IrSn₂ (Fm-3m, cubic); vdW-DF-cx; unit cell volume (Z = 4): 257.3 Å³
Nb₇Pb (I4/mmm, tetragonal); DFT-r2SCAN; cell volume V: 300.2 Å³; number of atoms in the cell: 16